Calculated properties

With r2SCAN meta-GGA, we obtain for BaLaMg2Ru (P4/mmm) an energy above hull (E_hull) of 30 meV/atom, an atomization energy per atom of 3.28 eV atom⁻¹, a DOS(EF) of 0.79 per eV per atom, a Sommerfeld constant without mass enhancement of 9.30 mJ/(mol K²) and a density ρ of 4.70 g/cm3.
With r2SCAN meta-GGA, we obtain for SrRuZn3 (C2/m) an energy above hull (E_hull) of 43 meV/atom, an atomization energy per atom of 2.66 eV atom⁻¹, a DOS(EF) of 0.22 per eV per atom, a Sommerfeld constant without mass enhancement of 2.60 mJ/(mol K²) and a density ρ of 6.56 g/cm3.